r2SCAN+rVV10 predicts that ScAs3S6 (P21) has a density of 3.16 g cm⁻³, a formation energy with respect to competing phases of 81 meV per atom and a cohesive energy of 3.79 eV/atom.

r2SCAN meta-GGA gives hexagonal Nb5Sn3Zn (P6_3/mcm, No. 193) a computed band-gap energy of 0.00 eV.

r2SCAN shifted to the HSE06 gap gives trigonal O6SiSrTe (P312, No. 149) an ordinary refractive index at 589 nm of 1.80 and a c-axis refractive index at 589 nm of 1.74.

r2SCAN+rVV10 predicts that monoclinic Ag2GeHgSSe3 (Cm, No. 8) has a density of 6.30 g cm⁻³.